At the HISS level, MoPtAl2 (space group P4/mmm) shows a volume of the unit cell (4 atoms) of 57.89 Å³ and a volume per atom of 14.47 Å³.
At the EAM (force field) level, FeCo2Ni (space group P4/mmm) shows a volume of the unit cell (4 atoms) of 44.82 Å³.
According to PET-MAD-S 1.6 (machine-learned potential), Cs3TaSe2Po2 (space group Fmm2) has a volume of the unit cell (Z = 4) of 1462 Å³ and a volume per atom of 45.70 Å³.
According to MACE-MPA-0 (machine-learned potential), ZnAg intermetallic (space group I41/amd) has a volume of the unit cell (Z = 4) of 129.7 Å³.
According to PET-OMat-S (machine-learned potential), CaF2-type CoSi2 has a volume of the unit cell (Z = 4) of 153.7 Å³ and a volume per atom of 12.81 Å³.
According to r2SCAN, CaDyTiNbO4N2 (space group Pc) has a volume of the unit cell (20 atoms) of 237.8 Å³.
According to r2SCAN+rVV10, WO2Cl2 (space group Pmc21) has a volume of the unit cell of 235.1 Å³ and a number of atoms in the cell of 10.
According to PBEsol, the palladium germanide Pd3Ge4 (space group C2/m) has a volume of the unit cell of 240.0 Å³, a number of atoms in the cell of 14 and a volume per atom of 17.14 Å³.